PbSrCu2Lu2S6 [Amm2, No. 38], -0.75% axial strain in the [100] direction by MACE-MPA-0 (machine-learned potential) -> energy relative to the unstrained structure 0.346 meV/atom, uniaxial stress (+ tensile, − compressive) -0.704 GPa
Mo3Ti4 [C2/m, No. 12], -3% equibiaxial strain in (100) by SevenNet-l3i5 (machine-learned potential) -> energy relative to the unstrained structure 14.15 meV/atom, average in-plane normal stress (+ tensile, − compressive) -5.129 GPa
Al2Sr3Ge2 [Immm, No. 71], -2.25% equibiaxial strain in (100) by PET-OMAD-S (machine-learned potential) -> energy relative to the unstrained structure 7.818 meV/atom, average in-plane normal stress (+ tensile, − compressive) -2.120 GPa
Tl4Ga3InSe8 [P3m1, No. 156], +0.5% equibiaxial strain in (0001) by MACE-MPA-0+D3(BJ) (machine-learned potential) -> energy relative to the unstrained structure 0.326 meV/atom, average in-plane normal stress (+ tensile, − compressive) 0.365 GPa
Sc2GeSb2Te7 [P-3m1], +2% biaxial strain in the (0001) plane by r²SCAN+rVV10 -> energy relative to the unstrained structure 6.170 meV/atom, average in-plane normal stress (+ tensile, − compressive) 1.567 GPa
Al2CuPtTi2 [P-6m2, No. 187], -2.4% axial strain in the [1-100] direction by EAM (force field) -> energy relative to the unstrained structure 2.146 meV/atom, uniaxial stress (+ tensile, − compressive) -1.894 GPa
Cd3Zn5Se4Te4 [R3m], -1.5% uniaxial strain along [0001] by PBEsol -> energy relative to the unstrained structure 1.505 meV/atom, uniaxial stress (+ tensile, − compressive) -1.113 GPa
Au4Ti [I4/m, No. 87], +2% equibiaxial strain in (001) by HSE06 -> energy relative to the unstrained structure 3.362 meV/atom, average in-plane normal stress (+ tensile, − compressive) 1.495 GPa